First-principles data

- RbAgC2 in No. 123: GGA-PBEsol lowest q = 0 optical phonon frequency ν_opt (minus sign if imaginary) 41.70 cm⁻¹, direction-averaged optical dielectric constant 3.390, static refractive index n(0) averaged over directions 1.841, optical anisotropy Δn (n_e − n_o) 0.509
- BaSi4O9 in P-6c2, Si vacancy, site 6k at 0.45 0.03 0.25: HSE ZPL (e⁻ capture at q = -1) 3.20 eV, structural relaxation energy after a defect of charge -1 captures an electron 2.12 eV, mean phonon energy ħω for electron capture at q = -1 98 meV, lower bound on the Huang–Rhys factor S for electron capture in charge state -1 21.8, classical CC-diagram barrier to nonradiative electron trapping by a defect of charge -1 0.14 eV
- GaBAs2 in No. 160: M08-SO computed energy band gap 2.84 eV
- SrN6(001) [Fddd]/SnSe(010) [Cmcm] interface: r²SCAN+rVV10 with HSE06 band edges valence band discontinuity ΔE_v (positive if higher in SrN6) -3.71 eV, conduction band discontinuity ΔE_c (positive if higher in SrN6) 0.711 eV